crystal  space group  method  result
InGa₄AlN₆  #143  GFN1-xTB (tight binding)  cell volume (12 atoms) 161.2 Å³
Rb₂Pt₃O₈  #12  r2SCAN  cell volume V (26 atoms) 419.9 Å³
NaLi₂SbBr₆  #146  r²SCAN+rVV10  cell volume (hexagonal axes, 30 atoms) 809.1 Å³
C15 CaNi₂  #227  r2SCAN  unit-cell volume (24 atoms) 358.8 Å³; volume per atom 14.95 Å³
Pb₂PdO₃  #71  r2SCAN  unit cell volume (Z = 2) 187.8 Å³
Tl3AsS4  Pnma  PBEsol  unit cell volume 851.5 Å³; number of atoms in the cell 32
IrPtSi  F-43m  r2SCAN  unit cell volume 179.2 Å³; number of atoms in the cell 12; volume per atom 14.93 Å³
CsK₂Rb₂F₅  #12  r²SCAN+SOC  conventional cell volume 437.0 Å³; number of formula units Z 2
Ge₂Te₃  #166  r2SCAN  cell volume V (hexagonal axes, 15 atoms) 429.0 Å³
PbB₂ZrO₆  #148  HSE06  volume of the unit cell (hexagonal axes) 374.1 Å³; number of atoms in the cell 30
ZrInH  P-6m2  r2SCAN  conventional cell volume (Z = 1) 49.20 Å³
TiZrZn2  P4/mmm  r²SCAN+SOC  unit cell volume 66.92 Å³; number of atoms in the cell 4
Gd₅Si₃  #193  PBEsol  unit cell volume 391.4 Å³; number of formula units Z 2; volume per atom 24.46 Å³
BaCrNiAs₂  #119  PET-OMat-S (machine-learned potential)  cell volume (10 atoms) 210.3 Å³; volume per atom 21.03 Å³
TaRuNiAl  F-43m  rMS-RPBEl  cell volume 224.5 Å³; number of atoms in the cell 16
SrPd₄O₅  #87  PBEsol  unit cell volume 242.2 Å³; number of formula units Z 2; volume per atom 12.11 Å³
ScRhV₂O₈  #58  r²SCAN+U  volume of the unit cell 297.6 Å³; number of formula units Z 2; volume per atom 12.40 Å³
hexagonal close-packed Ti  -  PW91  volume of the conventional unit cell 34.46 Å³; number of atoms in the cell 2
Ga₃AlAs₃Sb  #38  GFN1-xTB (tight binding)  volume of the conventional unit cell (16 atoms) 394.2 Å³; volume per atom 24.64 Å³
Ir4CuAl3  P4/mmm  optB86b-vdW  unit-cell volume 107.6 Å³; number of atoms in the cell 8
RbAlBrCl₅  #1  r2SCAN  cell volume V 272.9 Å³; number of formula units Z 1
2MC-Sb₅O₇I  -  r²SCAN+D4  volume of the conventional unit cell 1003 Å³; number of formula units Z 4
AlB3P4  P-43m  PBEsol  volume of the conventional unit cell 109.5 Å³; number of atoms in the cell 8
TaNbCSi  R3m  PBE  volume of the unit cell (hexagonal axes) 170.7 Å³; number of atoms in the cell 12
SrCu₂SiSe₄  #121  HSE06  volume of the unit cell 371.6 Å³; number of atoms in the cell 16; volume per atom 23.23 Å³
PdCu  #59  r2SCAN  unit cell volume (Z = 2) 53.29 Å³
costibite (CoSbS)  -  MACE-MPA-0 (machine-learned potential)  cell volume V 102.3 Å³; number of formula units Z 2
CuMnTeO6  P1  r²SCAN+U  volume of the conventional unit cell (Z = 1) 103.4 Å³
SrCuMnGe2  I-4m2  PBEsol  conventional cell volume (Z = 2) 184.9 Å³
AuCu₂SbS₄  #121  HSEsol  conventional cell volume 322.0 Å³; number of atoms in the cell 16; volume per atom 20.12 Å³
ThSbTe  #129  r²SCAN+SOC  unit cell volume (6 atoms) 181.7 Å³
C₂H₃As  #36  HSE06+D3  conventional cell volume 365.1 Å³; number of formula units Z 4; volume per atom 15.21 Å³